Computed values

Sr2Au2In (P4/mbm)
functional: DFT (r2SCAN)
Vzz(Sr): -2.56 ×10²¹ V/m²
strontium electric field gradient (EFG) asymmetry parameter: 0.89
size of the Sr NMR quadrupolar coupling CQ: 18.9 MHz
highest Sr NQR frequency: 2.93 MHz
Vzz(In): 5.15 ×10²¹ V/m²
indium electric field gradient (EFG) asymmetry parameter: 0.00

strontium copper oxide (SrCu3O4) (Pm-3n)
functional: r2SCAN+U, quasi-harmonic to first order
αV/3 (300 K, r2SCAN+U): 9.6 ×10⁻⁶ K⁻¹
mean linear thermal expansion coefficient from 300 to 1000 K calculated with r2SCAN+U: 11.2 ×10⁻⁶ K⁻¹
r2SCAN+U Grüneisen parameter γ at 300 K: 1.45
isochoric thermal pressure coefficient γV at 300 K from r2SCAN with a Hubbard U correction: 4.30 MPa/K

intermetallic Zr6RhPd (R-3)
functional: DFT (r2SCAN)
PDOS(EF) of zirconium 4d orbitals per eV per atom of Zr: 1.02
PDOS(EF) of rhodium 4d orbitals per eV per atom of Rh: 0.44
PDOS(EF) of palladium 4d orbitals per eV per atom of Pd: 0.21

magnesium nickel cobalt oxide (MgNi4CoO8) (P-1)
functional: hybrid DFT (HSE06)
calculated band gap: 2.1 eV

interface between Cr3Ge and 4H-SiC (000-1)
functional: DFT (r2SCAN)
specific interfacial energy: 2.38 J/m2

lead tin telluride (Pb3SnTe4) (P4/mmm)
functional: r2SCAN + spin-orbit coupling
remark: The undoped crystal's own electrons and holes change the coefficient by 10 μV/K or more up to 10¹⁹ per cm³ at 300 K, up to 10¹⁹ at 600 K and up to 10²⁰ at 900 K, and the second set's often at heavier doping and lower temperature too. Those values, of which some even have their sign reversed, hang on the gap, and on giving electrons and holes the same relaxation time. r2SCAN usually makes a gap too narrow. HSE06 gives these bands a gap of 0.06 eV
S (undoped, 300 K): -16 uV/K
S (undoped, 600 K): -12 uV/K
S (undoped, 900 K): -11 uV/K

barium strontium tin sulfide (BaSr2SnS4) (Imma)
functional: r2SCAN+rVV10
energy separation between the two highest valence bands: 0.14 eV

rubidium calcium plutonium oxide (Rb2CaPu3O12) (P-1)
functional: r2SCAN+U
number of electrons in occupied 2p states per O atom: 4.5
occupied O 2p band centre relative to the VBM: -2.49 eV

Ba7Zr(BO3)6 (R-3), Nb on Zr's site
functional: r2SCAN with HSE06 band edges
remark: further charges may be stable
number of unpaired electrons per defect of charge +1: 0.00
number of unpaired electrons per defect of charge 0: 1
number of unpaired electrons per defect of charge -1: 2

P63/mmc Nb2GaC(10-10) on Fm-3m SrTe(100)
functional: r2SCAN+rVV10
remark: this method failed a lab check: work of separation
interface separation energy: 0.83 J/m2

RuC4O4 (Ibam)
functional: r2SCAN and r2SCAN+rVV10
clamped-ion dielectric permittivity ε(∞): 3.57
ionic dielectric constant: 2.87
optical refractive index: 1.89
n_max − n_min: 0.406
below-gap reflectance: 0.095
αe: 14.9 Å³ per formula unit

C14H26MnO20S2 (P-1)
functional: r2SCAN+U+rVV10
number of electrons in occupied 3d states per Mn atom: 5.2
occupied Mn 3d band centre relative to the VBM: -1.68 eV
number of electrons in occupied 1s states per H atom: 0.4
occupied H 1s band centre relative to the VBM: -7.36 eV
number of electrons in occupied 2p states per C atom: 2.6
occupied C 2p band centre relative to the VBM: -5.40 eV

NiAs-type ScTe (P63/mmc), under biaxial strain of -2% in the (11-20) plane
functional: MACE-MPA-0 (machine-learned potential)
lowest optical phonon frequency at Γ (imaginary shown as negative): 116.0 cm^-1

Mg4N2BrI (R-3m)
functional: DFT (r2SCAN)
conduction-band effective mass: 0.21 m_0

Mo15Si2Sb10 (C2/m), pair in the far arrangement
functional: hybrid DFT (HSE06)
remark: doubtful: it includes the strain energy of another functional's geometry
defect–defect interaction energy (negative if attractive): -0.149 eV

Pt (110) (Fm-3m) contact to AgCoO2 (10-10) (P63/mmc), lattice match 2
functional: r2SCAN+rVV10 with HSE06 band edges
remark: this method failed a lab check: a barrier's change between two metals on one substrate
n-type SBH: 0.984 eV
p-type SBH: 1.81 eV

lithium strontium iridium hydride (LiSrIrH6) (F-43m)
functional: hybrid DFT (HSE06)
calculated band gap: 4.8 eV

Hf(SO4)2 (P-3m1)
functional: optB86b-vdW
calculated band gap: 4.4 eV

potassium indium sulfide (KInS2) (R-3m)
functional: DFT (r2SCAN)
formation energy relative to the convex hull: 34 meV atom⁻¹
E_coh: 3.42 eV per atom
mass density: 3.77 g cm⁻³

yttrium platinum aluminum germanide (YPtAl4Ge2) (R-3m)
functional: DFT (r2SCAN)
Im ε_inter at ħω = 3 eV: 16
Im ε_inter at ħω = 5 eV: 13

intermetallic Hf5PdZn4 (P4/mmm)
functional: DFT (r2SCAN)
average Hf Bader charge: 1.17 e
average Pd Bader charge: -1.58 e
average Zn Bader charge: -1.07 e

lanthanum cobalt chromium oxide (La4Co3CrO12) (P-1)
functional: r2SCAN+U
Vzz(Cr): 0.43 ×10²¹ V/m²
chromium electric field gradient (EFG) asymmetry parameter: 0.34
size of the Cr NMR quadrupolar coupling CQ: 1.54 MHz
highest Cr NQR frequency: 0.787 MHz

largely disordered MoTl on an amorphous HfSiO4 substrate, with 2 O/nm² at the interface
functional: DFT (r2SCAN)
remark: a learned potential made the glass
vacuum WF of the gate electrode with the dielectric removed: 3.965 eV
work of separation with slabs frozen at the interface geometry: 0.997 J/m2

lanthanum magnesium cobalt germanide (LaMgCo2Ge2) (P4mm)
functional: DFT (r2SCAN)
size of the Mg NMR quadrupolar coupling CQ: 0.261 MHz
highest Mg NQR frequency: 0.078 MHz
Vzz(Co): 1.55 ×10²¹ V/m²
cobalt electric field gradient (EFG) asymmetry parameter: 0.30
size of the Co NMR quadrupolar coupling CQ: 15.7 MHz
highest Co NQR frequency: 3.34 MHz

strontium niobium selenide (SrNb2Se4) (P212121)
functional: r2SCAN+rVV10
formation energy per atom: -1.4 eV per atom

Li7Ba6Cu3MgGe4Si2S24 (P1), P on S's site
functional: DFT (r2SCAN)
room-temperature linewidth of the acceptor emission band: 0.33 eV

lithium tantalum boride (LiTa3B8) (P6/mmm)
functional: DFT (r2SCAN)
bare Drude plasma energy: 5.72 eV
minimum unscreened plasma energy over polarizations: 2.39 eV
lowest plasmon frequency: 23.33 eV
negative of the ratio of the real to the imaginary part of the permittivity at 633 nm: 0.12
solar absorptance of an opaque sample: 37 %
light transmittance τv of a 10 nm layer: 26 %

intermetallic Ta2Mn3Al (R-3m)
functional: DFT (r2SCAN)
maximum on-site magnetic moment: 2.65 μ_B
μ0M: 0.00 T
absolute DOS spin polarization at EF: 0.00 %
energy change from FM to the most stable non-FM ordering: -130 meV per magnetic atom

Cs6TeSe5 (P31m)
functional: WC
mh* (harmonic average over directions): 1.735 m_0

Eu4SSe2Te (Cmmm)
functional: SevenNet-0 (machine-learned potential)
lowest optical phonon frequency at Γ (imaginary shown as negative): 50.59 cm^-1

indium gallium aluminum oxide (InGa2AlO6) (R-3)
functional: DD-RSH-CAM
calculated band gap: 6.0 eV

Cd5S4Se (I-4), (100) surface plane, 4.6 Å slab
functional: HISS+SOC
surface electron affinity: 4.1 eV